Calculated properties

Ag3Cu3P2S8 (P1) by DFT (r2SCAN) → average static dielectric constant 9.6, mean polar optical phonon energy 30 meV, average phonon energy ⟨ħω⟩ 26 meV
FeSi4P4 (P1) by DFT (r2SCAN) → average static dielectric constant 18.0, mean polar optical phonon energy 49 meV, average phonon energy ⟨ħω⟩ 41 meV
GeSiO4 (I-4) by DFT (r2SCAN) → average static dielectric constant 4.3, mean polar optical phonon energy 81 meV, average phonon energy ⟨ħω⟩ 62 meV